First-principles data

SrIn2N2 (space group P6_3/mmc, No. 194), p-type carriers; r²SCAN with spin–orbit coupling (remark: The undoped crystal's own electrons and holes change the coefficient by 10 μV/K or more up to 10¹⁹ per cm³ at 900 K, and the second set's often at heavier doping and lower temperature too. Those values hang on the gap, and on giving electrons and holes the same relaxation time. r2SCAN usually makes a gap too narrow. HSE06 gives these bands a gap of 1.12 eV); Seebeck coefficient at 900 K (doping 1e+19 per cm³) 400 μV/K; Seebeck coefficient at 900 K (doping 1e+20 per cm³) 223 μV/K
Ba3In2WO9 (space group P-3m1, No. 164), n-type conduction; HSE06 with spin–orbit coupling; Seebeck coefficient at 900 K (doping 1e+18 per cm³) -810 μV/K; Seebeck coefficient at 900 K (doping 1e+19 per cm³) -612 μV/K; Seebeck coefficient at 900 K (doping 1e+20 per cm³) -413 μV/K; Seebeck coefficient at 900 K (doping 1e+21 per cm³) -210 μV/K
half-Heusler ScPdSb, n-type conduction; r²SCAN with spin–orbit coupling (remark: The undoped crystal's own electrons and holes change the coefficient by 10 μV/K or more up to 10¹⁸ per cm³ at 300 K, up to 10¹⁹ at 600 K and up to 10²⁰ at 900 K, and the second set's often at heavier doping and lower temperature too. Those values, of which some even have their sign reversed, hang on the gap, and on giving electrons and holes the same relaxation time. HSE06 gives these bands a gap of 0.40 eV); Seebeck coefficient at 900 K (doping 1e+18 per cm³) 37 μV/K; Seebeck coefficient at 900 K (doping 1e+19 per cm³) 1 μV/K; Seebeck coefficient at 900 K (doping 1e+20 per cm³) -228 μV/K; Seebeck coefficient at 900 K (doping 1e+21 per cm³) -157 μV/K
ordered CuIn0.5Ga0.5S2 (space group I-4, No. 82), n-type conduction; r²SCAN with spin–orbit coupling (remark: The undoped crystal's own electrons and holes change the coefficient by 10 μV/K or more up to 10¹⁸ per cm³ at 900 K, and the second set's often at heavier doping and lower temperature too. Those values hang on the gap, and on giving electrons and holes the same relaxation time. r2SCAN usually makes a gap too narrow. HSE06 gives these bands a gap of 1.67 eV); Seebeck coefficient at 900 K (doping 1e+18 per cm³) -363 μV/K; Seebeck coefficient at 900 K (doping 1e+19 per cm³) -214 μV/K; Seebeck coefficient at 900 K (doping 1e+20 per cm³) -82 μV/K